First-principles data

We ran r2SCAN+rVV10 on K2SiS3 in C2/m and found that its density of states effective mass for electrons is 1.0 m0, its effective conduction band density of states (300 K) is 2.6e+19 per cm³, its energy of the next conduction band above the lowest one is 0.97 eV, its m<sub>h</sub> is 3.1 m0, its m<sub>h</sub>* (DOS) is 2.8 m0 and its valence-band effective DOS at 300 K is 1.2e+20 per cm³.
When C<sub>19</sub>H<sub>11</sub>Br<sub>2</sub>NO in P-1, No. 2 is calculated with r2SCAN+rVV10, the density of states effective mass for electrons is 3.9 m0, the effective conduction band density of states (300 K) is 1.9e+20 per cm³, the energy of the next conduction band above the lowest one is 0.13 eV, the m<sub>h</sub> is 5.0 m0, the m<sub>h</sub>* (DOS) is 6.2 m0 and the valence-band effective DOS at 300 K is 3.9e+20 per cm³.
We ran r2SCAN+U on CoBaTeO<sub>6</sub> in C2, No. 5 and found that its density of states effective mass for electrons is 11 m0, its effective conduction band density of states (300 K) is 9e+20 per cm³, its separation between the lowest conduction band and the next one of the same spin is 0.09 eV, its m<sub>h</sub> is 8.8 m0, its m<sub>h</sub>* (DOS) is 7.0 m0 and its valence-band effective DOS at 300 K is 4.6e+20 per cm³.
When NbRb<sub>3</sub>PoSe<sub>3</sub> in R3m, No. 160 is calculated with r2SCAN+rVV10, the density of states effective mass for electrons is 2.3 m0, the effective conduction band density of states (300 K) is 8.5e+19 per cm³, the energy of the next conduction band above the lowest one is 0.00 eV, the m<sub>h</sub> is 2.5 m0, the m<sub>h</sub>* (DOS) is 4.9 m0 and the valence-band effective DOS at 300 K is 2.7e+20 per cm³.